crystal	symmetry	method	remark	result
ZnCdAsI	R3m, no. 160	SevenNet-0 (machine-learned potential)	doubtful: it relaxed to a cell whose proportions differ from the given one's by over 8%	conventional cell volume (hexagonal axes, 12 atoms) 415.8 Å³
Cd2SSe	I212121, no. 24	DFT (r2SCAN)	-	conventional cell volume 867.8 Å³; number of atoms in the cell 32; volume per atom 27.12 Å³
ZnAg4La	Cmmm, no. 65	hybrid DFT (HSE06)	-	conventional cell volume (12 atoms) 253.0 Å³
indium(I) iodide	Pm-3m, no. 221	DFT (r2SCAN)	-	conventional cell volume (2 atoms) 74.94 Å³
Sr3AgZn	P21/m	DFT (r2SCAN)	-	conventional cell volume 354.9 Å³; number of atoms in the cell 10; volume per atom 35.49 Å³
AgTaWO6	R3	DFT (r2SCAN)	-	conventional cell volume (hexagonal axes) 348.0 Å³; number of formula units Z 3
LuKGeS3	P21/m, no. 11	r²SCAN+rVV10	-	conventional cell volume (Z = 2) 304.7 Å³
Rb4AuI2Cl	Imma	hybrid DFT (HSE06)	-	conventional cell volume 1485 Å³; number of atoms in the cell 32
NbZrLaO6	P312, no. 149	DFT (PBEsol)	-	conventional cell volume 127.4 Å³; number of atoms in the cell 9
MgPd2Al	Fm-3m	DFT (r2SCAN)	-	conventional cell volume (16 atoms) 237.1 Å³; volume per atom 14.82 Å³
PtMgLiO4	Imma, no. 74	DFT (r2SCAN)	-	conventional cell volume 306.9 Å³; number of atoms in the cell 28
huanzalaite (magnesium tungsten oxide)	-	PBEsol, at 300 K with vibrations, on the crystal relaxed again in that	-	conventional cell volume (12 atoms) 132.8 Å³
Ta2Au2P3Cl3	Amm2, no. 38	DFT (PBE)	-	conventional cell volume 391.8 Å³; number of formula units Z 2
Al3GaP2Sb2	Cm, no. 8	TM	-	conventional cell volume (16 atoms) 387.0 Å³
InSnBa2	Cm, no. 8	PET-OMat-S (machine-learned potential)	-	conventional cell volume 375.5 Å³; number of atoms in the cell 8
Sn5CdTe6	C2/m	DFT (PBEsol)	-	conventional cell volume 724.1 Å³; number of atoms in the cell 24